Computed values

formula  space group  theory  remark  result
GeAs  #15  r²SCAN  -  unit-cell volume 3862 Å³; number of atoms in the cell 144
MgNb2Co3Bi3  #9  r²SCAN  -  cell volume V (Z = 4) 671.8 Å³; volume per atom 18.66 Å³
CoFe  #221  GGA-PBEsol  doubtful  volume of the conventional unit cell (Z = 1) 20.42 Å³
GeSi3  #160  PET-OMAD-S (machine-learned potential)  -  cell volume V (hexagonal axes) 247.2 Å³; number of formula units Z 3
NdIr2Si2  #129  r²SCAN  -  unit cell volume 171.6 Å³; number of formula units Z 2
AgBC4PN3  R3m  GGA-PBEsol  -  conventional cell volume (hexagonal axes, Z = 3) 598.6 Å³
Sn2GeSiO8  #10  r²SCAN  -  cell volume V 123.1 Å³; number of formula units Z 1
Sr2TlN  Cmcm  r2SCAN+rVV10  -  cell volume 412.2 Å³; number of atoms in the cell 16
BiCoO3  Pnma  r2SCAN+U  -  unit cell volume 235.8 Å³; number of formula units Z 4
RbAlPH  #186  r²SCAN  -  volume of the unit cell 174.0 Å³; number of formula units Z 2
NaCaHSiO4  #4  GGA-PBE  -  volume of the conventional unit cell 190.8 Å³; number of atoms in the cell 16
CuAgGa4As2Te4  #21  r²SCAN  -  cell volume V (Z = 2) 643.1 Å³; volume per atom 26.80 Å³
CuS2  P63/mmc  PBE+D3(BJ)  -  unit-cell volume (6 atoms) 104.1 Å³
rocksalt CrN  #225  HSE06  -  cell volume V (8 atoms) 72.98 Å³
Pt5Al  P-62m  r²SCAN  -  cell volume 90.24 Å³; number of formula units Z 1
Au8SF6  #148  HSE06  -  cell volume V (hexagonal axes, 45 atoms) 775.4 Å³; volume per atom 17.23 Å³
MgSc6HfO12  #5  GGA-PBE  -  unit cell volume 567.7 Å³; number of formula units Z 2; volume per atom 14.19 Å³
FePt2Ni  Pmmm  GGA-PBEsol  -  unit cell volume 52.44 Å³; number of formula units Z 1
SiGe7  P-43m  r²SCAN  -  cell volume (8 atoms) 180.2 Å³; volume per atom 22.53 Å³
ordered Hg0.8Cd0.2S0.2Se0.8  #44  PET-OMAD-S (machine-learned potential)  -  conventional cell volume 558.6 Å³; number of atoms in the cell 20
TiAsI3Cl4  #186  r2SCAN+D4  -  cell volume (Z = 2) 675.2 Å³
Ta4AlC3 MAX phase  -  B3LYP  -  cell volume 208.5 Å³; number of formula units Z 2; volume per atom 13.03 Å³
cubic Rb2TeBr6  -  r2SCAN0  -  cell volume V (36 atoms) 1274 Å³
NbW2Mo  #216  rSCAN  -  cell volume (16 atoms) 259.4 Å³
MgCoF6  #148  r2SCAN+U  -  volume of the unit cell (hexagonal axes) 268.6 Å³; number of atoms in the cell 24
NaInPo2  #122  r2SCAN+rVV10  -  volume of the unit cell 639.8 Å³; number of formula units Z 4; volume per atom 39.99 Å³
WMoIrPt  #47  r²SCAN  -  unit cell volume 59.93 Å³; number of atoms in the cell 4
YHf5Zr9O29Cl  #1  SCAN  -  unit-cell volume 565.2 Å³; number of formula units Z 1
NaBO2  #167  HSE06  -  cell volume (hexagonal axes) 794.2 Å³; number of formula units Z 18; volume per atom 11.03 Å³
Ta4WZr2C7  #8  GGA-PBE  -  cell volume V 323.9 Å³; number of formula units Z 2; volume per atom 11.57 Å³
Rh2Sb  #225  r²SCAN  -  unit-cell volume (Z = 4) 215.4 Å³
La3CoInS7  #173  r²SCAN  -  unit cell volume (24 atoms) 567.4 Å³